[r2SCANh] ordered Mg0.5Cd0.5Se [P-4m2]: magnetic moment per atom = 0.00 Bohr magnetons per atom
[r2SCAN+rVV10] α-vanadium pentoxide, (001)-oriented surface: surface semilocal EA = 6.84 eV, surface IE (semilocal DFT) = 8.95 eV [experiment: V2O5 (Pmmn): surface electron affinity 6.46 eV]
[r2SCAN+rVV10] C10H14CoN4O8 [P-1]: magnetisation μ_0M = 0.11 T
[PBEsol] Y3CoGaS7 (yttrium cobalt gallium sulfide) [P63], spins antiparallel between neighbouring (0001) planes: magnetic moment per atom = 0.08 Bohr magnetons per atom
[r2SCAN] Li2Ag6Al intermetallic [P42/mnm], (100)-oriented surface: workfunction = 3.50 eV
[r2SCAN] MgZrPt2Sb2 (magnesium zirconium platinum antimonide) [I-42d]: electron polaron coupling constant α = 0.071, polaron binding energy for electrons = 1.7 meV, electron effective mass including polaronic renormalisation = 0.12 m_0, Frohlich coupling strength for holes = 0.097, E_b (hole polaron) = 2.4 meV, effective longitudinal optical phonon frequency = 24 meV
[r2SCAN] Zn9In3Ga2 [Immm]: intensity reflection coefficient at 450 nm = 88 %, intensity reflection coefficient at 550 nm = 86 %, intensity reflection coefficient at 633 nm = 88 %, intensity reflection coefficient at 650 nm = 89 %
[r2SCAN+rVV10 with HSE06 band edges] monoclinic Ga2O3(100) with a V3B4(001) overlayer (remark: this method failed a lab check: a barrier's change between two metals on one substrate): electron barrier height = -0.199 eV, hole barrier height = 4.37 eV
[r2SCAN] Cu2GaAlO4 [P-3m1]: electron polaron coupling constant α = 0.815, polaron binding energy for electrons = 64 meV, electron effective mass including polaronic renormalisation = 0.67 m_0, Frohlich coupling strength for holes = 2.64, effective longitudinal optical phonon frequency = 78 meV
[r2SCAN] Ca3Al intermetallic [Pnma]: elastic constant C44 = 17.6 GPa, elastic constant C55 = 17.8 GPa, elastic constant C66 = 24.3 GPa
[r2SCAN] Zr6Si [P4/nbm]: ρ_calc = 6.26 g cm⁻³, signed distance to the hull of all other phases (positive above) = 90 meV atom⁻¹, atomization energy per atom = 5.81 eV/atom, DOS(E_F) = 1.12 per eV per atom
[r2SCAN] Sc8CSe4S3 [R-3m]: volume per atom = 18.4 Å3/atom
[HSE12s] iron monoboride (FeB) [P-6m2]: near-Fermi-level density of states (DOS, window half-width ≈ 0.2 eV) = 0.277 states/eV per atom, ⟨v_F⟩ = 5.590 10⁵ m/s
[r2SCAN] La2O2Se [P-3m1]: Frohlich coupling strength for holes = 2.52, E_b (hole polaron) = 127 meV, hole effective mass including the polaron correction = 2.1 m_0, effective longitudinal optical phonon frequency = 49 meV
[r2SCAN] Sc4Ir2ZnGa intermetallic [R-3m]: DOS(E_F) (with SOC) = 0.45 per eV per atom
[r2SCAN] SrPdPtGe2 (strontium palladium platinum germanide) [I-4m2]: Re ε_r at 633 nm wavelength = -2.1, Im(ε) at 633 nm = 9.1
[r2SCAN] Sr2VN3 [Cmcm]: energy spacing of the two uppermost valence bands = 0.00 eV
[r2SCAN] zinc metagermanate (ZnGeO3) [C2/c]: ρ_calc = 5.53 g cm⁻³, signed distance to the hull of all other phases (positive above) = 35 meV atom⁻¹, atomization energy per atom = 4.51 eV/atom
[r2SCAN] BaCu3Al2 intermetallic [Cmcm]: number of electrons in occupied 5p states per Ba atom = 6.0, band center ε_5p − E_F of occupied Ba states = -13.70 eV, number of electrons in occupied 3d states per Cu atom = 9.8, band center ε_3d − E_F of occupied Cu states = -3.23 eV, number of electrons in occupied 3p states per Al atom = 2.9, band center ε_3p − E_F of occupied Al states = -3.01 eV
[r2SCAN+rVV10] CsZr2Cl7 [P21/m]: electric field gradient V_zz at Cs = 1.80 ×10²¹ V/m², η of the EFG at Cs = 0.89, magnitude of e²qQ/h at the Cs site = 0.149 MHz, highest ν_NQR(Cs) = 0.029 MHz, electric field gradient V_zz at Zr = 7.42 ×10²¹ V/m², η of the EFG at Zr = 0.49
[r2SCAN] Cu5NiGa2S8 (copper nickel gallium sulfide) [P-42m]: ρ_calc = 4.49 g cm⁻³, signed distance to the hull of all other phases (positive above) = 26 meV atom⁻¹, atomization energy per atom = 3.85 eV/atom, DOS(E_F) = 0.30 per eV per atom
[CCSD(T) embedded in RPA+] boron arsenide (BAs), interstitial Cl diffusion, zinc-blende, 1+ charge state (remark: The region's orbitals weren't clearly set apart from the rest in both structures, so the two regions may not be alike; The program warned of embedding_orbital_count_uncertain; this method missed its lab check): three-dimensional diffusion barrier = 1.58 eV
[r2SCAN] Pd4Pt5Cu [P4/mmm]: plasma energy ħω_p = 6.31 eV, √⟨v_F²⟩ = 3.86 ×10⁵ m/s, figure of merit ρ_0λ = 6.11 ×10⁻¹⁶ Ω m², smallest intraband plasma frequency = 5.50 eV, Drude plasma energy (maximum over directions) = 6.68 eV, ρ_0λ along the best axis = 5.38 ×10⁻¹⁶ Ω m²
[r2SCAN+U] cobalt(III) oxide (Co2O3) [Pbca]: energy spacing of the two uppermost valence bands = 0.00 eV